{"formula": "Li₄ZrF₈ (lithium zirconium fluoride)", "sg": "Pnma", "xc": "DFT-r2SCAN", "unit cell volume (Z = 4) [Å³]": 512.2}
{"formula": "MgZn2HgSTe3", "sg": "Pm", "xc": "DFT-r2SCAN", "unit cell volume (8 atoms) [Å³]": 231.6}